First-principles data

Formula, Symmetry, Theory, Remark, Result
IrAg3, Pm-3m, vdW-DF-cx, -, unit cell volume 64.54 Å³; number of atoms in the cell 4; volume per atom 16.14 Å³
RhO2H, Pnnm, DFT-r2SCAN, -, unit cell volume 146.6 Å³; number of atoms in the cell 16; volume per atom 9.160 Å³
HfSSe, C2/m, PET-MAD-S 1.6+D3(BJ) (machine-learned potential), -, unit cell volume 573.7 Å³; number of atoms in the cell 24
LaVO4, P4/nbm, r2SCAN+rVV10, -, unit cell volume 158.7 Å³; number of formula units Z 2; volume per atom 13.23 Å³
Zr8Sn3Ge, I4mm, HSE12s, -, unit cell volume 532.2 Å³; number of formula units Z 2; volume per atom 22.17 Å³
ScNbB2, Pmn21, DFT-PBE, -, unit cell volume 97.69 Å³; number of formula units Z 2
MgCd3O4, P-43m, HSE12, -, unit cell volume (8 atoms) 119.6 Å³; volume per atom 14.95 Å³
Mg5In2Ga, I4/mmm, PET-OMAD-S (machine-learned potential), -, unit cell volume 340.6 Å³; number of atoms in the cell 16
rutile TiO2, P42/mnm, DFT-PBEsol, -, unit cell volume (6 atoms) 61.95 Å³
Li2InGaTe4, I-4, DFT-PBEsol, -, unit cell volume (16 atoms) 493.5 Å³; volume per atom 30.84 Å³
Ni8AgAu, P2/m, DFT-HSE06, doubtful: the cell isn't fully relaxed, unit cell volume 128.1 Å³; number of atoms in the cell 10; volume per atom 12.81 Å³
Ba2BiNbO6, P4/mmm, DFT-PBEsol, -, unit cell volume (10 atoms) 156.5 Å³; volume per atom 15.65 Å³